First-principles data

| Formula | Symmetry | Method | Result |
|---|---|---|---|
| Nd$_4$Re$_2$O$_{11}$ | P4$_2$/n | r²SCAN | volume of the conventional unit cell 909.2 Å³; number of formula units Z 4 |
| NbP | P-6m2 | LDA | unit-cell volume (2 atoms) 30.61 Å³ |
| Na$_2$MnSnP | P4/nmm | r²SCAN | unit cell volume (Z = 2) 221.5 Å³; volume per atom 22.15 Å³ |
| sodium bismuthate | R3c | PBEsol | unit cell volume (hexagonal axes) 398.9 Å³; number of formula units Z 6; volume per atom 13.30 Å³ |
| AgCu8 | P-31m | r²SCAN | conventional cell volume (9 atoms) 109.5 Å³; volume per atom 12.17 Å³ |
| AuGaTe$_2$ | P-6m2 | PBE+D3(BJ) | unit cell volume 375.0 Å³; number of atoms in the cell 12 |
| C$_{16}$H$_{13}$Br$_2$NO | P2$_1$/m | r2SCAN+rVV10 | conventional cell volume (Z = 2) 677.2 Å³ |
| milotaite (PdSbSe) | - | r²SCAN | unit cell volume (12 atoms) 260.8 Å³; volume per atom 21.73 Å³ |
| PbZn$_3$TeSe$_3$ | Pm | r2SCAN+SOC | unit-cell volume (8 atoms) 215.9 Å³ |
| tungsten disulfide | P6$_3$/mmc | PET-OMat-S+D3(BJ) (machine-learned potential) | conventional cell volume (Z = 2) 105.8 Å³ |
| Sr2CuRuO6 | I4/m | r²SCAN | volume of the unit cell (Z = 2) 241.2 Å³ |
| barium strontium hafnium oxide BaSrHf2O6 | R3m, rhombohedral | PBEsol | unit cell volume (hexagonal axes) 423.6 Å³; number of formula units Z 3; volume per atom 14.12 Å³ |